crystal, space group, system, method, remark, result
Sr5Sb3F, I4/mcm, electrons, r2SCAN with spin–orbit coupling, "The undoped crystal's own electrons and holes change the coefficient by 10 μV/K or more up to 10¹⁸ per cm³ at 900 K, and the second set's often at heavier doping and lower temperature too. Those values hang on the gap, and on giving electrons and holes the same relaxation time. r2SCAN usually makes a gap too narrow. HSE06 gives these bands a gap of 0.99 eV", 600 K Seebeck coefficient when doped to 1e+18 carriers per cubic centimeter -598 μV K⁻¹; 600 K Seebeck coefficient when doped to 1e+19 carriers per cubic centimeter -401 μV K⁻¹; 600 K Seebeck coefficient when doped to 1e+20 carriers per cubic centimeter -214 μV K⁻¹; 600 K Seebeck coefficient when doped to 1e+21 carriers per cubic centimeter -70 μV K⁻¹
Ba2MgSb2, Ibam, -, r2SCAN+rVV10, -, band gap pressure coefficient -49.3 meV/GPa; theoretical V(dE_g/dV) 1.71 eV; theoretical volume deformation potential of the minimum direct band gap 1.71 eV; bulk modulus (K) 34.7 GPa
orthorhombic calcium silver zirconium fluoride (CaAg2ZrF8), Pmmm, -, HSE06 hybrid DFT, -, theoretical band gap Eg 4.53 eV
rhombohedral ordered Rb0.5Na0.5At, R-3m, -, r2SCAN+rVV10, -, electron density-of-states effective mass 0.24 mₑ; CB effective density of states at 300 K 3e+18 cm^-3; gap to the next-higher conduction band 1.72 eV; hole effective mass 2.3 mₑ; hole DOS effective mass 4.2 mₑ; NV (300 K) 2.1e+20 cm^-3
MgWMo2N6, R3m, -, r2SCAN meta-GGA, -, net magnetic moment μ 0.00 Bohr magnetons per atom
CdSnP2(100) on a Ba2ZnO3(001) substrate, -, -, r2SCAN+rVV10, -, work of separation per unit area 0.82 J m-2; shortest interatomic distance across the interface 1.68 Å; interface dipole potential 2.89 eV
Nb(110) on a Ta2O5(100) substrate, -, -, r2SCAN+rVV10, -, shortest interatomic distance across the interface 2.07 Å; interface dipole potential -0.408 eV
rhombohedral strontium vanadium oxide (Sr3V2O8), R-3m, "tin on the vanadium site, 25% Sn doping", GGA-PBEsol, doubtful: the cell's symmetry or starting geometry may have kept it from a lower structure, largest local spin magnetic moment μ_spin 0.290 μB
tetragonal Tl2SeCl4Br2, I4/mmm, -, r2SCAN meta-GGA, -, orientationally averaged effective hole mass (harmonic average) 3.926 mₑ
orthorhombic lead manganese tin oxide (PbMn2SnO8), Cmmm, -, HSE06 hybrid DFT, -, largest magnitude of the magnetisation integrated over one Mn-centred atomic sphere 2.69 μB
cubic silver zirconium sulfide (AgZr4S8), F-43m, -, r2SCAN meta-GGA, -, real part of the dielectric constant at a wavelength of 633 nm 9.7; imaginary part of the dielectric function at 633 nm 1.8
tetragonal GdYO2Te, I4mm, -, r2SCAN meta-GGA, -, EFG Vzz (O) 0.75 ×10²¹ V/m²; η of the EFG at O 0.33; absolute value of the nuclear quadrupole coupling constant of oxygen 0.463 MHz; frequency of the uppermost O NQR line 0.136 MHz; EFG Vzz (Te) -2.23 ×10²¹ V/m²; η of the EFG at Te 0.00
monoclinic AgTe2S, Cm, -, r2SCAN+rVV10, -, Bader volume averaged over Ag sites 19.9 Å^3; Bader volume averaged over Te sites 29.8 Å^3; Bader volume averaged over S sites 24.0 Å^3
trigonal cobalt gallium germanide (Co2GaGe2), P-3m1, -, HSE06 hybrid DFT, doubtful: it includes the strain energy of another functional's geometry, E_f 0.02 eV/atom
monoclinic SrFeTeO6, C2, -, r2SCAN+U, -, "ratio of bulk to shear moduli (K/G) 2.20; longitudinal wave velocity 5.67 km s⁻¹; shear wave velocity 3.02 km s⁻¹; average acoustic velocity 3.37 km s⁻¹; Debye temperature θD 419 K; κL,min 1.1 W/mK"
tetragonal sodium silver europium fluoride (NaAg2EuF8), I422, -, r2SCAN meta-GGA, -, E_hull 0.0 meV atom⁻¹; crystal binding energy relative to isolated atoms 3.84 eV/atom; ρ 5.44 g/cm³
orthorhombic Na2Te2O7, Imma, electrons as charge carriers, r2SCAN with spin–orbit coupling, -, 300 K Seebeck coefficient when doped to 1e+18 carriers per cubic centimeter -390 μV K⁻¹; 300 K Seebeck coefficient when doped to 1e+19 carriers per cubic centimeter -201 μV K⁻¹; 300 K Seebeck coefficient when doped to 1e+20 carriers per cubic centimeter -63 μV K⁻¹
orthorhombic Co4Ni intermetallic, Immm, (100) plane strained biaxially by +2%, MS-B86bl, -, net magnetic moment μ 1.56 Bohr magnetons per atom
orthorhombic dysprosium zirconium sulfide (Dy2ZrS5), Pnma, -, r2SCAN+rVV10, -, cell volume per atom 20.0 Å^3/atom
TiVMo2O6, R3, -, r2SCAN+U, -, net magnetic moment μ 0.30 Bohr magnetons per atom
tetragonal cerium manganese oxide (CeMnO4), I-4m2, -, HSE06 hybrid DFT, -, theoretical Eg^dir 0.18 eV
orthorhombic potassium vanadium oxide (KV4O10), Cmcm, -, r2SCAN+U, "metallic, and in good metals electrons carry most of the heat", "ratio of bulk to shear moduli (K/G) 2.17; longitudinal wave velocity 5.80 km s⁻¹; shear wave velocity 3.10 km s⁻¹; average acoustic velocity 3.46 km s⁻¹; Debye temperature θD 435 K; κL,min 1.2 W/mK"
titanite (CaTiSiO5), C2/c, -, r2SCAN meta-GGA, -, net magnetic moment μ 0.00 Bohr magnetons per atom
monoclinic La4SiPS2, P2/m, -, r2SCAN+rVV10, -, bare plasma frequency ωpl 3.29 eV; r.m.s. Fermi speed 6.44 ×10⁵ m/s; bulk resistivity × electron mean free path 29.3 ×10⁻¹⁶ Ω m²; smallest principal plasma frequency 3.27 eV; largest principal value of ωp 3.32 eV; resistivity scaling figure of merit ρλ for the best axis 28.8 ×10⁻¹⁶ Ω m²